First-principles data

r2SCAN+U predicts that MoLaRa2O6 (C2/m) has an atomic volume of 16.5 Å³ per atom. r2SCAN+rVV10 predicts that PtHI (Ama2) has an atomic volume of 21.3 Å³ per atom. PBEsol predicts that Ti2PdNi3Al2 (P3m1) (-2% uniaxial strain along [1-100]) has an atomic volume of 13.5 Å³ per atom. r2SCAN+rVV10 predicts that HfZrMoCu (F-43m) has an atomic volume of 17.5 Å³ per atom. r2SCAN gives Cu2InAlS2Se2 (P1) (at 6 GPa) an atomic volume of 19.9 Å³ per atom. BEEF-vdW predicts that MgRu3Ta8 (P4/mmm) has an atomic volume of 17.3 Å³ per atom. MACE-MPA-0+D3(BJ) (machine-learned potential) gives Bi3SbSeTe5 (R3m) (at 2 GPa) an atomic volume of 31.0 Å³ per atom. r2SCAN gives Mo4W5V4 (C2/m) an atomic volume of 15.0 Å³ per atom. PET-OMat-S (machine-learned potential) predicts that AlAuTi (P63/mmc) (-1.5% biaxial strain in the (10-10) plane) has an atomic volume of 16.2 Å³ per atom. r2SCAN gives Tl6PoO6 (R-3) an atomic volume of 20.2 Å³ per atom. r2SCAN gives NiVP (P-62m) an atomic volume of 11.7 Å³ per atom. r2SCAN+rVV10 predicts that HfP2S6 (R3) has an atomic volume of 23.2 Å³ per atom.